Q: What does r2SCAN meta-GGA give for the gadolinium tin germanide GdSnGe (Cmcm, #63)?
A: The permittivity at 633 nm (ε1) is -1.0 and the permittivity at 633 nm (ε2) is 16.

Q: What does r2SCAN meta-GGA give for the silver gold gallium antimonide AgAu₇Ga₂Sb₂ (I4/mmm, #139)?
A: The permittivity at 633 nm (ε1) is -20 and the permittivity at 633 nm (ε2) is 17.

Task: estimate the r2SCAN+rVV10 result for the Sr-Pt-Bi compound Sr₃Pt₂Bi₄ (C2/m, #12).
Answer: permittivity at 633 nm (ε1) 0.64 and permittivity at 633 nm (ε2) 13

Q: What does r2SCAN meta-GGA give for CaLaRu2Sn2 (P4mm)?
A: The permittivity at 633 nm (ε1) is 1.9 and the permittivity at 633 nm (ε2) is 17.